Calculated properties

| Compound | Space group | Functional | Remark | Result |
|---|---|---|---|---|
| orthorhombic RhPTe | Pbca | hybrid DFT (HSE06) | - | theoretical least direct gap 1.44 eV; theoretical band gap with spin-orbit coupling 1.07 eV; theoretical least direct gap with spin-orbit coupling 1.41 eV |
| rhombohedral Sm(HCO2)3 | R3m | DFT (r2SCAN) | 4f levels left out | theoretical least direct gap 4.66 eV |
| monoclinic Zn2CoTa2O8 | C2/c | hybrid DFT (HSE06) | - | theoretical least direct gap 4.59 eV |
| rhombohedral Pa2O4S | R-3m | hybrid DFT (HSE06) | - | theoretical least direct gap 2.56 eV; theoretical band gap with spin-orbit coupling 2.08 eV; theoretical least direct gap with spin-orbit coupling 2.22 eV |